Calculated properties

Crystal & Space group & Functional & Remark & Result \\
\hline
scandium copper selenide Sc6CuSe2 & P-62m, #189 & MACE-MPA-0 (machine-learned potential) & - & unit cell volume 178.2 Å³; number of atoms in the cell 9 \\
intermetallic Ru12Al2Ga & I4/m, #87 & GGA-PBEsol & - & unit cell volume 404.9 Å³; number of atoms in the cell 30 \\
hafnium tantalum fluoride HfTaF6 & Fm-3m, #225 & vdW-DF3-opt2 & doubtful: a missing or small moment may come from starting with too little spin, or none & unit cell volume (Z = 4) 562.4 Å³ \\
Al2 As1 In2 Sb3 & P-4m2, #115 & MS1 & - & unit cell volume 246.6 Å³; number of formula units Z 1 \\
Ti2Ni3Bi3 & Cm & r2SCAN+rVV10 & - & unit cell volume (64 atoms) 1255 Å³ \\
lanthanum(III) telluride (La2Te3) & Fddd, #70 & PET-OMat-S+D3(BJ) (machine-learned potential) & - & unit cell volume (Z = 16) 3161 Å³ \\
BiTe & P-3m1 & r2SCAN+rVV10 & - & unit cell volume (12 atoms) 419.0 Å³; volume per atom 34.92 Å³ \\
As1 Cu1 O4 & P42/m, #84 & r2SCAN meta-GGA & - & unit cell volume 157.1 Å³; number of atoms in the cell 12 \\
BaSrTc2O6 & Fm-3m & HSE06 hybrid DFT & - & unit cell volume 506.4 Å³; number of formula units Z 4; volume per atom 12.66 Å³ \\
Cd3 S1 Te2 & P-3m1, #164 & r2SCAN meta-GGA & - & unit cell volume (6 atoms) 152.4 Å³ \\
holmium gallium sulfide Ho3GaS6 & Cmc21, #36 & r2SCAN meta-GGA & - & unit cell volume (40 atoms) 898.8 Å³ \\
intermetallic La3Ni7Zn2 & R-3m, #166 & r2SCAN meta-GGA & - & unit cell volume (hexagonal axes) 567.0 Å³; number of atoms in the cell 36 \\
ordered Fe2NiIn0.5Ga0.5 & P-4m2, #115 & r2SCAN meta-GGA & - & unit cell volume 100.9 Å³; number of atoms in the cell 8 \\
sodium zirconium nitride NaZr3N4 & R-3m, #166 & r2SCAN meta-GGA & - & unit cell volume (hexagonal axes, 24 atoms) 304.8 Å³ \\
RbInAsH & P3m1 & PET-OMat-S (machine-learned potential) & - & unit cell volume (Z = 1) 109.1 Å³ \\
S4 Si3 & C2, #5 & r2SCAN+rVV10 & - & unit cell volume 2728 Å³; number of atoms in the cell 126; volume per atom 21.65 Å³ \\